Crystal, Space group, Case, Theory, Remark, Result
zirconium triselenide, No. 11, "Se vacancy defect, Wyck. 2e, frac. coords 0.61 0.25 0.83, defect's lowest-energy growth limit", r2SCAN+rVV10 with HSE06 band edges, -, defect formation enthalpy with the Fermi energy at midgap 0.57 eV
Cs5AsSe4Cl2, Amm2, -, r2SCAN+rVV10, -, energy above the convex hull 81 meV per atom; atomisation energy per atom 3.09 eV per atom; crystal density 3.78 g/cm3
Cs₄AgAu₃ intermetallic, No. 25, -, r2SCAN meta-GGA, -, solar energy absorption of an opaque layer 71 %; T_vis of a 10 nm film 52 %; hyperbolic window width 0.00 eV; average interband ε₂ between 800 and 2500 nm 5.7
Ge(SH)2S, Imm2, -, r2SCAN+rVV10, -, "electron DOS effective mass 0.97 m_e; electron effective density of states (Nc) at room temperature 2.4e+19 per cm³; energy difference between the first and second conduction bands 1.98 eV; mh* 1.1 m_e; m*_DOS,h 1.7 m_e; valence band effective density of states Nv at room temperature 5.7e+19 per cm³"
monoclinic dysprosium oxide, No. 12, O self-interstitial, HSE06 hybrid DFT, 4f levels left out, trap level Et − Ev (1+/0) 0.24 eV; trap depth Ec − Et (1+/0) 5.32 eV; trap level Et − Ev (0/2-) 2.44 eV; trap depth Ec − Et (0/2-) 3.12 eV
lithium lanthanum iridium germanide LiLa₂Ir₄Ge₃, No. 115, -, r2SCAN meta-GGA, -, ρλ along the worst axis 25.7 ×10⁻¹⁶ Ω m²
Sb₈Se₃S₉, No. 2, "S-on-Se antisite defect, 2i, frac. coords. 0.1 0.87 0.94, growth conditions minimizing the defect's E_form", r2SCAN+rVV10 with HSE06 band edges, further charges may be stable, defect formation energy of the 0 charge state for EF at the valence band edge -0.04 eV
SrCaC₂O₆, No. 148, -, GGA-PBEsol, -, theoretical Eg 4.9 eV